Calculations on ordered Mg0.25Hg0.75Te (space group I-42m) with r2SCAN+rVV10 and r2SCAN yield an average electronic dielectric constant of 10.46. With SOGGA, we obtain for Sc3Ti5C8 (space group R-3m) a V/N of 10.7 Å³ per atom. With r2SCAN+rVV10, we obtain for BaUHfS6 (space group P-31c) a Vzz at the Hf nucleus of -9.26 ×10²¹ V/m², a η of the EFG at Hf of 0.00, a magnitude of CQ(Hf) of 755 MHz, a highest pure quadrupole resonance frequency of hafnium of 162 MHz, a Vzz at the S nucleus of 1.53 ×10²¹ V/m² and a η of the EFG at S of 0.56. With HSE06 with spin–orbit coupling, we obtain for free carriers (electrons) in CuScZrSe4 (space group Imma) a maximum PF/τ at 300 K with a Seebeck coefficient of at least 100 μV/K in magnitude of 1.7 ×10¹⁰ W/(m K² s), a maximum PF/τ at 600 K with a Seebeck coefficient of at least 100 μV/K in magnitude of 6.1 ×10¹⁰ W/(m K² s) and a maximum PF/τ at 900 K with a Seebeck coefficient of at least 100 μV/K in magnitude of 30 ×10¹⁰ W/(m K² s).